First-principles data

tetragonal Ru-Sn compound RuSn2 (P4_2/mnm)
functional: DFT-PBE
cell volume: 149.1 Å³
number of atoms in the cell: 6

tetragonal titanium antimonide (Ti2Sb) (I4/mmm)
functional: DFT-r2SCAN
volume of the unit cell (12 atoms): 226.8 Å³

HfIr2 (C2/m)
functional: DFT-r2SCAN
volume of the unit cell: 192.4 Å³
number of formula units Z: 4
volume per atom: 16.03 Å³

hexagonal Sr-Ag compound SrAg5 (P6/mmm)
functional: DFT-PBEsol
cell volume: 126.4 Å³
number of formula units Z: 1

KScSn2O6 (P4/mmm)
functional: DFT-r2SCAN
cell volume: 127.2 Å³
number of formula units Z: 1

cubic GeB4CO6 (F-43m)
functional: DFT-r2SCAN
cell volume (Z = 4): 375.4 Å³

KCrS2 (P-3m1)
functional: DFT-r2SCAN
unit-cell volume: 82.27 Å³
number of formula units Z: 1

Pb5STe4 (I4/mmm)
functional: PET-MAD-S 1.6 (machine-learned potential)
cell volume V: 670.6 Å³
number of atoms in the cell: 20

orthorhombic Co-Pd-Ni compound CoPdNi2 (Pmm2)
functional: DFT-PBEsol
unit cell volume (Z = 1): 46.43 Å³

CuZnAlSb2 (Pmmm)
functional: DFT-r2SCAN
volume of the unit cell: 106.9 Å³
number of atoms in the cell: 5

trigonal GeBi2In2Te7 (P-3m1)
functional: rVV10
unit cell volume (12 atoms): 400.3 Å³

tetragonal strontium iron molybdenum oxide (I4/m)
functional: DFT-r2SCAN
unit-cell volume (Z = 2): 245.9 Å³
volume per atom: 12.30 Å³